| formula | space group | theory | remark | result |
|---|---|---|---|---|
| gold antimonide (Au3Sb2) | Ibam | r²SCAN | - | energy above hull 55 meV/atom; cohesive energy 3.05 eV/atom; states at Fermi level 0.41 per eV per atom; unenhanced Sommerfeld coefficient 4.85 mJ/(mol K²); density 12.29 g/cm³; formation energy with spin-orbit coupling 0.022 eV/atom |
| Hf2Ni2Pd2InAl | P-4m2 | r²SCAN | - | energy above hull 68 meV/atom; cohesive energy 5.15 eV/atom; states at Fermi level 0.59 per eV per atom; unenhanced Sommerfeld coefficient 11.12 mJ/(mol K²); density 10.91 g/cm³; formation energy with spin-orbit coupling -0.626 eV/atom |
| Np2O4F | C2/m | r2SCAN+U | - | energy above hull 89 meV/atom; states at Fermi level 0.14 per eV per atom; unenhanced Sommerfeld coefficient 2.38 mJ/(mol K²); density 9.72 g/cm³; states at Fermi level with spin-orbit coupling 0.16 per eV per atom |
| TaIrCo4 | F-43m | PBEsol+DMFT | - | electronic heat capacity coefficient γ 76.74 mJ/(mol K²) |
| tantalum phosphide (Ta7P4) | C2/m | r²SCAN | - | energy above hull 33 meV/atom; cohesive energy 7.12 eV/atom; states at Fermi level 0.48 per eV per atom; unenhanced Sommerfeld coefficient 12.3 mJ/(mol K²); density 13.52 g/cm³; formation energy with spin-orbit coupling -0.826 eV/atom |
| VNi6In | P4/mmm | r²SCAN | - | energy above hull 5 meV/atom; cohesive energy 4.54 eV/atom; states at Fermi level 0.17 per eV per atom; unenhanced Sommerfeld coefficient 3.20 mJ/(mol K²); density 9.20 g/cm³ |
| Y2SiTe | R-3m | r2SCAN+rVV10 | - | energy above hull 17 meV/atom; cohesive energy 5.31 eV/atom; states at Fermi level 0.12 per eV per atom; unenhanced Sommerfeld coefficient 1.12 mJ/(mol K²); density 5.08 g/cm³; formation energy with spin-orbit coupling -1.306 eV/atom |
| yttrium platinum bismuth phosphide (YPt7Bi2P2) | I4/mmm | r²SCAN | - | energy above hull 0.0 meV/atom; cohesive energy 5.30 eV/atom; states at Fermi level 0.30 per eV per atom; unenhanced Sommerfeld coefficient 8.4 mJ/(mol K²); density 13.68 g/cm³; formation energy with spin-orbit coupling -0.641 eV/atom |
| Ni7B3 glass | - | r²SCAN | a learned potential made the glass | vibrational entropy at 300 K 2.83 k_B per atom; zero-point energy 54.1 meV/atom |
| Pd3LiAg2O6 | P2/m | PBEsol+DMFT | - | electronic heat capacity coefficient γ 9.72 mJ/(mol K²) |
| ytterbium palladium germanide (YbPdGe2) | Immm | r²SCAN | - | energy above hull 0.0 meV/atom; cohesive energy 4.18 eV/atom; states at Fermi level 0.60 per eV per atom; unenhanced Sommerfeld coefficient 5.64 mJ/(mol K²); density 9.13 g/cm³; formation energy with spin-orbit coupling -0.721 eV/atom |
| LaAcNi2Sb2 | P-3m1 | r²SCAN | - | energy above hull 78 meV/atom; cohesive energy 4.58 eV/atom; states at Fermi level 0.33 per eV per atom; unenhanced Sommerfeld coefficient 4.68 mJ/(mol K²); density 8.13 g/cm³; formation energy with spin-orbit coupling -0.939 eV/atom |